rhombohedral La2Pd5Au12 (space group #166) by DFT-r2SCAN => energy above hull 30 meV/atom, cohesive energy 4.08 eV/atom, states at Fermi level 0.34 per eV per atom, unenhanced Sommerfeld coefficient 15.0 mJ/(mol K²), density 14.59 g/cm³, formation energy with spin-orbit coupling -0.437 eV/atom
monoclinic Ag2Au2Bi (space group #12) by DFT-r2SCAN => energy above hull 105 meV/atom, cohesive energy 2.93 eV/atom, states at Fermi level 0.25 per eV per atom, unenhanced Sommerfeld coefficient 2.90 mJ/(mol K²), density 13.71 g/cm³, formation energy with spin-orbit coupling 0.075 eV/atom
rhombohedral Pd3Co2AgIn2 (space group #160) by PBEsol+DMFT => electronic heat capacity coefficient γ 13.456 mJ/(mol K²)
cubic ScHf6N8 (space group #225) by DFT-r2SCAN => isochoric heat capacity (50 K) 51 J/(mol K), isochoric heat capacity (100 K) 120 J/(mol K), isochoric heat capacity (200 K) 225 J/(mol K), isochoric heat capacity (298 K) 286 J/(mol K), isochoric heat capacity (600 K) 348 J/(mol K), isochoric heat capacity (1000 K) 364 J/(mol K)
laihunite (Fe3Si2O8) by r²SCAN+U => isochoric heat capacity (50 K) 21 J/(mol K), isochoric heat capacity (100 K) 78 J/(mol K), isochoric heat capacity (200 K) 169 J/(mol K), isochoric heat capacity (298 K) 222 J/(mol K), isochoric heat capacity (600 K) 289 J/(mol K), isochoric heat capacity (1000 K) 309 J/(mol K)
In3Sn2GeTe6 (space group C2/m) by r²SCAN+rVV10 => energy above hull 70 meV/atom, cohesive energy 3.10 eV/atom, states at Fermi level 0.40 per eV per atom, unenhanced Sommerfeld coefficient 11.2 mJ/(mol K²), density 6.61 g/cm³, formation energy with spin-orbit coupling -0.266 eV/atom
monoclinic LaFe2Si (space group #12) by PBEsol+DMFT => electronic heat capacity coefficient γ 72.56 mJ/(mol K²)
tetragonal ordered Mg0.2Zn0.8Cu3 (space group #123) by DFT-r2SCAN => energy above hull 14 meV/atom, cohesive energy 3.37 eV/atom, states at Fermi level 0.27 per eV per atom, unenhanced Sommerfeld coefficient 2.52 mJ/(mol K²), density 8.50 g/cm³
orthorhombic V3CP (space group #63) by PBEsol+DMFT => electronic heat capacity coefficient γ 11.465 mJ/(mol K²)
tetragonal CaAu2Zn6 (space group #123) by DFT-r2SCAN => energy above hull 62 meV/atom, cohesive energy 2.27 eV/atom, states at Fermi level 0.29 per eV per atom, unenhanced Sommerfeld coefficient 6.12 mJ/(mol K²), density 8.82 g/cm³, formation energy with spin-orbit coupling -0.301 eV/atom
monoclinic Pd5Au5In2 (space group #12) by DFT-r2SCAN => energy above hull 31 meV/atom, cohesive energy 3.85 eV/atom, states at Fermi level 0.33 per eV per atom, unenhanced Sommerfeld coefficient 9.4 mJ/(mol K²), density 14.47 g/cm³, formation energy with spin-orbit coupling -0.321 eV/atom
tetragonal CaScS2F (space group #129) by DFT-r2SCAN => vibrational entropy (50 K) 6.5 J/(mol K), vibrational entropy (100 K) 32.5 J/(mol K), vibrational entropy (200 K) 88.0 J/(mol K), vibrational entropy (298 K) 130.5 J/(mol K), vibrational entropy (600 K) 212.5 J/(mol K), vibrational entropy (1000 K) 275.0 J/(mol K)
CuGa2:Zn,Bi (3 Zn_Cu per 7 Cu sites, 6 Bi_Ga per 14 Ga sites) by DFT-r2SCAN (remark: it fails the test of stability) => volume change on forming from the elements -5.50 %, heat of formation 0.0861 eV/atom, energy above competing phases 0.1388 eV/atom
PtAsBr (space group P42/mmc) by r²SCAN+rVV10 => energy above hull 34 meV/atom, cohesive energy 3.97 eV/atom, states at Fermi level 0.17 per eV per atom, unenhanced Sommerfeld coefficient 1.20 mJ/(mol K²), density 7.94 g/cm³, formation energy with spin-orbit coupling -0.399 eV/atom
monoclinic Ru2O5 (100) surface (space group #12), 7.7-Å-thick slab by PBEsol+DMFT => electronic heat capacity coefficient γ 15.603 mJ/(mol K²)
tetragonal HfTaMnRu (space group #99) by DFT-r2SCAN => energy above hull 91 meV/atom, cohesive energy 6.37 eV/atom, states at Fermi level 0.19 per eV per atom, unenhanced Sommerfeld coefficient 1.76 mJ/(mol K²), density 13.79 g/cm³, formation energy with spin-orbit coupling -0.418 eV/atom